DFT results

[r²SCAN] Hf2ZrNi4P4 [Pm]: theoretical energy gap including spin-orbit interaction = 0.00 eV
[r2SCAN+U] monoclinic Ca2LuWO6 [C2/m, monoclinic]: electron mass in a direction 4° away from the perpendicular to the b–c plane = 0.87 m₀, electron effective mass along b = 1.4 m₀, electron effective mass along a direction 4° from [001] = 1.5 m₀
[r²SCAN] cubic Cu4AuSb [F-43m, cubic]: zz component of the Cu electric-field-gradient tensor in its principal axis system = -5.56 ×10²¹ V/m², ηQ(Cu) = 0.00, magnitude of the Cu quadrupole coupling constant = 29.6 MHz, highest NQR transition frequency for Cu = 14.8 MHz, zz component of the Au electric-field-gradient tensor in its principal axis system = 0.00 ×10²¹ V/m², zz component of the Sb electric-field-gradient tensor in its principal axis system = 0.00 ×10²¹ V/m²
[r2SCAN+rVV10] orthorhombic HgAuUTe3 [Cmcm, orthorhombic]: absolute local spin moment on U including SOC = 2.00 μ_B, net spin moment μS from a spin-orbit calculation = 1.94 μB per formula unit
[HSE06] trigonal MgHgSe2 [P3m1, trigonal], nitrogen atom occupying a selenium lattice site (NSe), Wyckoff site 1b, x = 1/3, y = 2/3, z = 0.11: charge-state transition level (3+/-) referenced to the VBM = 0.34 eV, charge-state transition level (3+/-) under the CBM = 0.81 eV
[r²SCAN] monoclinic CsN3S2O4 [P2_1/c, monoclinic]: V/N = 18.5 Å³/atom
[HSE06] tetragonal Ba4Hf3S10 [I4/mmm, tetragonal]: optical dielectric constant = 6.52, refraction index = 2.55, n_max − n_min = 0.071, reflectance R (hν < Eg) = 0.191, electronic polarizability volume = 67.5 Å³ per formula unit
[r²SCAN] SrSbAsO6 [P312], at 600 K: median group velocity vg of the heat carriers in the direction of maximum thermal conductivity = 2.4 km/s, median relaxation time τ of the heat carriers in the direction of maximum thermal conductivity = 5.1 ps
[rSCAN] hexagonal WAl5 [P6_322, hexagonal]: formation enthalpy = -0.19 eV/atom
[r2SCAN+SOC] ThGeTe [I4/mmm], holes (remark: The undoped crystal's own electrons and holes change the coefficient by 10 μV/K or more up to 10²⁰ per cm³ at 300 K, up to 10²¹ at 600 K and up to 10²¹ at 900 K, and the second set's often at heavier doping and lower temperature too. Those values, of which some even have their sign reversed, hang on the overlap, and on giving electrons and holes the same relaxation time. r2SCAN can close a real gap. HSE06 gives these bands no gap): S (600 K, doping 1e+19 cm⁻³) = -18 uV/K, S (600 K, doping 1e+20 cm⁻³) = -10 uV/K
[MACE-MPA-0 (machine-learned potential)] tetragonal VTl2F4 [I4/mmm, tetragonal] (remark: doubtful: it relaxed to a cell whose proportions differ from the given one's by over 8%; without LO-TO splitting): highest optical phonon frequency at Γ = 438 cm⁻¹
[r2SCAN with HSE06 band edges] tetragonal Ag2MgSnS4 [I-4, tetragonal], aluminum atom occupying a tin lattice site (AlSn), under the most favorable growth conditions for the defect: defect formation enthalpy with the Fermi energy at midgap = 0.42 eV